DFT results

r2SCAN run on Fe15Ni (Pm-3m, cubic) finished: vibrational entropy at 50 K = 14 J/(mol K), vibrational entropy at 100 K = 91 J/(mol K), vibrational entropy at 200 K = 270 J/(mol K), vibrational entropy at 298 K = 408 J/(mol K), vibrational entropy at 600 K = 672 J/(mol K), vibrational entropy at 1000 K = 874 J/(mol K)
r2SCAN run on SrAs2O6 (P63/mcm) finished: vibrational entropy at 50 K = 8.1 J/(mol K), vibrational entropy at 100 K = 33.3 J/(mol K), vibrational entropy at 200 K = 91.8 J/(mol K), vibrational entropy at 298 K = 146.7 J/(mol K), vibrational entropy at 600 K = 273.6 J/(mol K), vibrational entropy at 1000 K = 381.6 J/(mol K)
r2SCAN run on AgMg2InS4 (Cm) finished: vibrational entropy at 50 K = 40.0 J/(mol K), vibrational entropy at 100 K = 94.4 J/(mol K), vibrational entropy at 200 K = 188.0 J/(mol K), vibrational entropy at 298 K = 256.0 J/(mol K), vibrational entropy at 600 K = 388.0 J/(mol K), vibrational entropy at 1000 K = 488.0 J/(mol K)
r2SCAN run on Ba2AgO2F (R-3m, rhombohedral) finished: vibrational entropy at 50 K = 38.4 J/(mol K), vibrational entropy at 100 K = 88.8 J/(mol K), vibrational entropy at 200 K = 163.8 J/(mol K), vibrational entropy at 298 K = 215.4 J/(mol K), vibrational entropy at 600 K = 314.4 J/(mol K), vibrational entropy at 1000 K = 389.4 J/(mol K)
r2SCAN run on SrGaPO (P63mc) finished: vibrational entropy at 50 K = 9.6 J/(mol K), vibrational entropy at 100 K = 32.4 J/(mol K), vibrational entropy at 200 K = 74.8 J/(mol K), vibrational entropy at 298 K = 107.2 J/(mol K), vibrational entropy at 600 K = 171.6 J/(mol K), vibrational entropy at 1000 K = 221.6 J/(mol K)
r²SCAN+rVV10 run on MgCl2·H2O (Pnma) finished: vibrational entropy at 50 K = 10.8 J/(mol K), vibrational entropy at 100 K = 38.4 J/(mol K), vibrational entropy at 200 K = 90.6 J/(mol K), vibrational entropy at 298 K = 130.8 J/(mol K), vibrational entropy at 600 K = 211.8 J/(mol K), vibrational entropy at 1000 K = 276.6 J/(mol K) [expt.: standard entropy = 32.8 cal/(mol K) for MgCl2(H2O)1 (298 K)]
r²SCAN+U run on Cs3NiF7 (P4/mbm) finished: vibrational entropy at 50 K = 69 J/(mol K), vibrational entropy at 100 K = 156 J/(mol K), vibrational entropy at 200 K = 282 J/(mol K), vibrational entropy at 298 K = 372 J/(mol K), vibrational entropy at 600 K = 548 J/(mol K), vibrational entropy at 1000 K = 684 J/(mol K)
r2SCAN run on Na2CaV4O12 (P4/nbm, tetragonal) finished: vibrational entropy at 50 K = 27 J/(mol K), vibrational entropy at 100 K = 103 J/(mol K), vibrational entropy at 200 K = 262 J/(mol K), vibrational entropy at 298 K = 390 J/(mol K), vibrational entropy at 600 K = 665 J/(mol K), vibrational entropy at 1000 K = 893 J/(mol K)